DFT results

Crystal, Space group, Case, Functional, Remark, Result, experiment
BeTl2SiTe4, Fmm2, -, HSE06 hybrid DFT, -, calculated minimum direct band gap 0.705 eV, -
Cd2ZnTe2Se, Cmc21, substitutional fluorine impurity at the tellurium site (FTe), r2SCAN+rVV10 with HSE06 band edges, -, "zero-phonon energy for electron capture at a centre of charge 0 0.94 eV; relaxation energy E_rel (electron capture, initial charge 0) 0.80 eV; mean phonon energy Eph for capture of an electron by the 0 charge state 10 meV; Huang–Rhys factor (lower bound) for electron capture in the 0 charge state 83.7; classical CC-diagram barrier to nonradiative electron trapping by a defect of charge 0 0.01 eV", -
Ti3Pd, Pm-3n, -, r2SCAN meta-GGA, -, heat of formation -0.35 eV per atom, -
LiTaB3, R-3m, -, r2SCAN+rVV10, -, heat of formation -0.57 eV per atom, -
Pd2Ga2Ge, P-3m1, -, vdW-DF3-opt2, -, volume per atom 16.7 A^3/atom, -
SrMgCd5, I-4m2, -, GGA-PBEsol, without LO-TO splitting, ω_max(Γ) 263 cm^-1, -
SrMg3Rh2, P6/mmm, -, r2SCAN meta-GGA, -, ħω_p 3.76 eV; root-mean-square Fermi velocity 5.33 ×10⁵ m/s; ρ0λ product 19.7 ×10⁻¹⁶ Ω m²; smallest intraband plasma frequency 2.80 eV; maximum plasma frequency 5.18 eV; ρ × λ (best axis) 11.6 ×10⁻¹⁶ Ω m², -
Ba4Te3, R-3m, -, r2SCAN+rVV10, -, calculated bandgap 0.00 eV, -
InGa2Al2, C2/m, -, r2SCAN meta-GGA, -, Vzz(In) -7.76 ×10²¹ V/m²; EFG asymmetry (In) 0.85; magnitude of the In quadrupole coupling constant 145 MHz; position of the highest-frequency peak in the indium NQR spectrum 22.7 MHz; Vzz(Ga) -4.22 ×10²¹ V/m²; EFG asymmetry (Ga) 0.59, -
"P63/mmc Al5C3N(0001) on P63/mmc K3As(10-10), fit 2", -, -, r2SCAN+rVV10, -, work of interfacial separation 0.217 J m-2; minimum interfacial distance 3.17 angstrom; potential step due to the interface dipole 0.485 eV, -
KCaMoF6, P-31c, -, r2SCAN+U, -, energy above the hull (EAH) 43 meV atom⁻¹; density 3.03 g/cm^3, -
TaC on BAs(001), -, -, r2SCAN meta-GGA, -, interface energy per unit area 2.00 J m-2, -
double perovskite Sr2NdTaO6, -, -, r2SCAN meta-GGA, -, B0 141 GPa, -
PdSnS, P213, -, r2SCAN meta-GGA, signs depend on the cell's orientation, piezoelectric coefficient e14 -0.06 C m⁻², -
La4Ga3Si, Pmm2, -, r2SCAN meta-GGA, -, heat of formation -0.73 eV per atom, -
CaFeCuAs2, P3m1, -, r2SCAN meta-GGA, -, density 5.27 g/cm^3; decomposition energy ΔEd (compound minus competing phases) 33 meV atom⁻¹; cohesive energy (E_coh) 3.85 eV per atom; density of states at the Fermi level 0.24 per eV per atom, -
ZnGa2O4 (zinc gallate), Cmcm, -, r2SCAN+D3(BJ)-ATM, -, harmonic mean of the directional hole effective masses 1.393 m0, -
La4CoAu2, C2/m, -, r2SCAN meta-GGA, -, reflectivity for light of wavelength 450 nm 53 %; reflectivity for light of wavelength 550 nm 55 %; reflectivity for light of wavelength 633 nm 58 %; reflectivity for light of wavelength 650 nm 59 %, -
wurtzite magnesium selenide, -, +1.2% (10-10) biaxial strain, GW (G₀W₀@r2SCAN), -, calculated bandgap 4.44 eV, "unstrained MgSe (zinc blende, F-43m): band gap = 4.05 eV (300 K)"
RbNa2Au3BiAs, R3m, -, ωB97X, -, calculated minimum direct band gap 4.466 eV, -
CuBi, Pmma, -, DFT-LDA, -, heat of formation 0.09 eV per atom, -
GaAl3P3As, Pm, -, PET-OMat-S (machine-learned potential), -, volume per atom 21.5 A^3/atom, -
Rh3Fe–a-SiO2 interface, -, -, r2SCAN with HSE06 band edges, a learned potential made the glass; doubtful, hole barrier height 4.634 eV, -
V5Sb4, I4/m, "(100) slab, Sb-terminated, with V beneath", r2SCAN meta-GGA, -, "surface relaxation Δz of the outer Sb atoms (relative to the slab center, outward positive) 0.04 angstrom", -
ZrPdSb, Pnma, "(210) surface, ending in Sb over Zr", r2SCAN meta-GGA, -, azimuthally averaged tensile surface stress 2.5 N/m, -
CaAc2VO6, P21/c, -, r2SCAN+U, -, hole mass parallel to the c-axis 5.9 m0; hole mass along the b-axis 10 m0; mh* normal to the bc plane 45 m0, -
chalcostibite CuSbS2, Pnma, -1% biaxial strain in the (001) plane, GGA-PBEsol, -, E_strained − E_unstrained 1.371 meV atom⁻¹; mean in-plane normal stress in the tension-positive convention -1.114 GPa, -
Sr2SiO3Cl2, I4/m, -, r2SCAN meta-GGA, -, Sr-projected ⟨ωph⟩ 126 cm^-1; Si-projected ⟨ωph⟩ 591 cm^-1; O-projected ⟨ωph⟩ 482 cm^-1; Cl-projected ⟨ωph⟩ 144 cm^-1, -
luzonite-type InGa3P4, -, "erbium-for-indium substitution, in the growth that favours it most", r2SCAN with HSE06 band edges, -, formation energy at the VBM for charge state +1 2.73 eV; formation energy at the VBM for charge state 0 2.16 eV; formation energy at the VBM for charge state -1 4.68 eV, -
Ti6O11(OH)2 (hexatitanic acid), C2/m, -, r2SCAN meta-GGA, -, maximum phonon wavenumber 3596 cm^-1; maximum ωLO(Γ) 3595 cm^-1; mean vibrational frequency 512 cm^-1; ΘD from the first moment of the phonon DOS 982 K; largest phonon band gap 2500 cm^-1; E_ZPE 95.2 meV atom⁻¹, -
CdHgZn2Se4, R3m, -, r2SCAN meta-GGA, doubtful, average κL at room temperature 1.375 W/(m·K); κph(300 K) perpendicular to the c axis 1.763 W/(m·K); lattice thermal conductivity parallel to c (300 K) 0.600 W/(m·K); mean κ_lat of the monoisotopic crystal at room temperature 1.401 W/(m·K), -
La3NiSi2, Pnma, -, r2SCAN meta-GGA, -, energy above the hull (EAH) 0.0 meV atom⁻¹; cohesive energy (E_coh) 5.00 eV per atom; density 5.73 g/cm^3, -